Computed values

crystal  symmetry  method  compression modulus [GPa]
HfAg2Zn3  P6/mmm  r²SCAN  121
Y2InAl2  Cmmm, #65  r²SCAN  70
Y4Co7Si6  Im-3m  r²SCAN  122
AgMn2GaTe4  I-42m, #121  GGA-PBEsol  45